{"formula": "CuCo3Mg2", "sg": "R-3m", "xc": "DFT-r2SCAN", "site-resolved magnetic moment (Mg) [μ_B]": -0.08, "site-resolved magnetic moment (Co) [μ_B]": 1.73}
{"formula": "Al2CuCo3Hf2", "sg": "P3m1", "xc": "DFT-r2SCAN", "remark": "metallic, and in good metals electrons carry most of the heat", "bulk/shear modulus ratio": 1.81, "longitudinal elastic wave velocity (vl) [km/s]": 5.17, "transverse sound velocity [km/s]": 2.92, "average speed of sound [km/s]": 3.25, "TD [K]": 395, "amorphous limit of the lattice thermal conductivity [W m⁻¹ K⁻¹]": 1.0}
{"formula": "ScCo4Zn", "sg": "F-43m", "xc": "MS-B86bl", "formation energy [eV per atom]": -0.21}
{"formula": "CoIn2TeO8", "sg": "Cmmm", "case": "at 600 K", "xc": "r2SCAN+U", "lattice contribution to the thermal conductivity [W m⁻¹ K⁻¹]": 4.8, "isotope-pure lattice thermal conductivity (LTC) [W m⁻¹ K⁻¹]": 4.8, "lattice thermal conductivity including grain-boundary scattering (100 nm grains) [W m⁻¹ K⁻¹]": 4.1, "lattice heat diffusivity [mm²/s]": 1.4, "CV [MJ/(m³ K)]": 3.28, "Cv-weighted anharmonic phonon linewidth as % of frequency": 5.5}